Simulation summary

magnesium hafnate (MgHfO₃) [R3c] | HSE | total magnetic moment: 0.00 μB/formula unit
MoGaO₃ [C2/c] | HSE (remark: not the ground state) | total magnetic moment: 3.0 μB/formula unit
Pd₁₄CuSb [Amm2] | r²SCAN | magnetic moment per formula unit: 2.25 μB
GdZn₂Al₂ [I4/mmm] | HSE (remark: another spin order may be lower) | net magnetic moment: 7.13 μB/formula unit
Co₅Ni₆Al [Immm] | r²SCAN (remark: another spin order may be lower) | magnetic moment: 12.82 μB/formula unit
Co₄Ni₅ [I4/mmm] | r²SCAN | total spin moment per formula unit: 10.85 μB
Ni₃Pt₄In [Pmmm] | r2SCAN+rVV10 (remark: another spin order may be lower) | total moment μ_tot: 3.52 μB per formula unit
Cs₂NiPdCoS₄ [C2/m] | HSE (remark: another spin order may be lower) | magnetic moment per formula unit: 1.00 μB
K₂Li₄Te₃ [Pnma] | r²SCAN | net magnetic moment: 0.00 μB/formula unit
Cu₂ZnPtO₄ [Cmmm] | r2SCANh | magnetic moment per formula unit: 0.00 μB
Ca₆Mg₂Cd [P4₂/mnm] | r2SCAN+rVV10 | magnetic moment per formula unit: 0.00 μB
Fe₂SeTe [P4mm] | rev-vdW-DF2 (remark: other calculations of this phase find no net moment) | total magnetization per formula unit: 3.50 μB